DFT (r2SCAN) predicts that Ba3Co2O8 [R-3m] has a r2SCAN band gap before spin-orbit correction of 0.96 eV.
DFT (r2SCAN) gives Ga2TiO5 [C2/c] an elastic stiffness constant C44 of 89.6 GPa, an elastic stiffness constant C55 of 89.7 GPa, an elastic stiffness constant C66 of 88.5 GPa, an elastic stiffness constant C15 of 17.2 GPa, an elastic stiffness constant C25 of 23.1 GPa and an elastic stiffness constant C35 of -0.2 GPa.
r2SCAN with HSE06 band edges gives Si on Al's site in rhombohedral BiAlO3 [R3c] (in the growth that favours it most) (remark: further charges may be stable) a formation energy in the 0 charge state with the Fermi level at the valence band maximum of 3.50 eV.
PBEsol+SOC predicts that BaPdZn2 [R3m] has a N(E) within ~0.2 eV of E_F of 0.591 states/eV per atom and an average Fermi velocity of 5.189 10⁵ m/s.
r2SCAN+rVV10 predicts that RaSiAs2 [I-42d] has an energy above the convex hull of 8 meV/atom, an energy of cohesion of 3.89 eV atom⁻¹, a ρ of 6.00 g/cm³ and a formation energy E_f calculated with spin–orbit coupling (SOC) of -0.737 eV atom⁻¹.
r2SCAN+rVV10 predicts that a (010)-oriented surface of AgInTeSe [Cc] (outermost layer InTeSe, subsurface Ag) has a mean in-plane tensile surface stress of 0.6 N/m.
hybrid DFT (HSE06) gives Cu3B6O12·H2O [Fdd2] a computed E_g (direct) of 3.95 eV.
r2SCAN+rVV10 gives KIn2NpCl6 [R3] a J_s of 0.15 T.
DFT (r2SCAN) gives CeNi3 [P6_3/mmc] a ρλ along the worst axis of 29.0 ×10⁻¹⁶ Ω m² and a transport spin polarization of -14 %.
DFT (r2SCAN) predicts that La3Ga2Si4 [C2/m] has an unscreened free-carrier plasma energy ħω_p of 3.97 eV, a minimum principal-axis bare plasma energy ħω_p,min of 3.27 eV, a ħω of the lowest plasmon of 13.61 eV, a LSPR quality factor −ε′/ε″ (λ = 633 nm) of 0.11, an absorptance averaged over the solar spectrum in the opaque limit of 44 % and a visible light transmittance of a 10 nm film of 30 %.
r2SCAN+D3(BJ)-ATM predicts that a (010)-oriented surface of La2ScInO6 [P2_1/c] (5.7 Å slab) (remark: doubtful) has a surface electron affinity χ of 1.85 eV.
DFT (r2SCAN) predicts that BaYCuTe3 [Cmcm] has a ρ of 5.89 g/cm³, a decomposition energy (negative if stable) of -29 meV/atom and an energy of cohesion of 4.29 eV atom⁻¹.
r2SCAN+rVV10 gives ZrGeSeS3 [Cmc2_1] a m_h* (DOS) of 0.79 m₀, a valence band effective density of states N_v at 300 K of 1.7e+19 cm^-3 and an energy spacing of the two uppermost valence bands of 0.71 eV.
DFT (r2SCAN) predicts that La3Mg2Zn [Cmmm] has a magnitude of the Zn quadrupole coupling constant of 1.92 MHz and a max. NQR freq. (Zn) of 0.522 MHz.
r2SCAN+rVV10 gives 2H-NbS2 a niobium 4d occupation number per atom of 4.0, a sulfur 3p occupation number per atom of 4.4 and an occupied S 3p band center relative to the Fermi level of -3.72 eV.
DFT (r2SCAN) predicts that MgPd2Au6 [P42/mnm] has an absorption cross section per unit volume of a small sphere in water from 400 to 700 nm of 24 μm²/μm³ and an absorption cross section per unit volume of a small sphere in water from 700 to 1350 nm of 4.4 μm²/μm³.
r2SCAN+rVV10 predicts that an orthorhombic LaRh(010)/cubic CdS(110) junction (remark: this method failed a lab check: work of separation) has a work of separation of 1.43 J m-2.
DFT (r2SCAN) predicts that TlSmW2O8 [C2/c] has an elastic stiffness constant C46 of -13.7 GPa.
DFT (r2SCAN) gives YMg2Zn [F-43m] an absorptive part of the interband relative permittivity at 0.5 eV of 3.9, an absorptive part of the interband relative permittivity at 0.75 eV of 9.9, an absorptive part of the interband relative permittivity at 1 eV of 19, an absorptive part of the interband relative permittivity at 1.25 eV of 30, an absorptive part of the interband relative permittivity at 1.5 eV of 22 and an absorptive part of the interband relative permittivity at 2 eV of 19.
DFT (r2SCAN) predicts that Ca3YZn4 [Amm2] has a magnetic moment of 0.00 μB per atom.
DFT (PBEsol) gives Pd2AsTe3 [P-3m1] a wavenumber of the lowest-lying optical phonon at the Brillouin zone centre (negative if imaginary) of 69.65 cm⁻¹.
DFT (r2SCAN) predicts that ScZr3 [Pmm2] has a ρ of 5.598 g/cm³, a ⟨d_NN⟩ of 3.171 Å, a unit cell dimension a of 3.260 Å, a unit cell dimension b of 5.117 Å, a c-axis length of 5.666 Å and a ⟨d⟩ from the Sc site to its 12 NNs of 3.223 Å.
DFT (r2SCAN) predicts that a dilute Bi solute in Hf2C [Fd-3m] (remark: it replaces Hf) has a heat of solution ΔH_sol at the solubility limit of 4.69 eV and a misfit volume ΔV of 5.6 Å³ per solute atom.
HSEsol predicts that Sr2Cr3As2O2 [I-4m2] ((001) plane strained biaxially by -1%) has a computed E_gap of 0.00 eV.